HgHfS2 in P3m1 / r2SCAN+rVV10 / E above hull: 58 meV atom⁻¹ / atomisation energy per atom: 4.69 eV atom⁻¹ / density ρ: 7.23 g/cc / SOC-corrected formation energy: -1.275 eV atom⁻¹
CaPt3P in P4/nmm, (201) surface, ending in P over Pt / r2SCAN / perpendicular relaxation of the outermost phosphorus atoms away from the slab's central plane: -0.05 Å
orthorhombic Pt5 Zn6 in Immm / r2SCAN / cell parameter a: 4.346 Å / unit-cell parameter b: 5.774 Å / c-axis length: 13.05 Å
LaPuO5 in C2/c / r2SCAN / magnitude of the spin contribution to the plutonium magnetic moment in the presence of SOC: 0.94 μB
monoclinic Al1 As1 In1 Sb1 in P2₁/m / r2SCAN / E_f: -0.11 eV atom⁻¹
C15H17ClN2O in P-1 / r2SCAN+rVV10 / effective mass of holes in the a direction: 1.6 m₀ / hole mass along an axis tilted 19° from [01−1]: 19 m₀
monoclinic Cu1 Li3 Np2 S6 in C2/m / r2SCAN / mean Li Bader volume: 3.8 Å3 / mean Cu Bader volume: 13.3 Å3 / mean Np Bader volume: 18.5 Å3 / mean S Bader volume: 28.6 Å3
orthorhombic Sb4 Sc1 Y3 in Cmmm / r2SCAN+rVV10 / Y 4d orbital occupancy per atom: 2.0 / Sc 3d orbital occupancy per atom: 1.7 / occupied Sc 3d band center relative to the Fermi level: -2.05 eV / Sb 5s orbital occupancy per atom: 1.5 / occupied Sb 5s band center relative to the Fermi level: -9.17 eV / Sb 5p orbital occupancy per atom: 3.9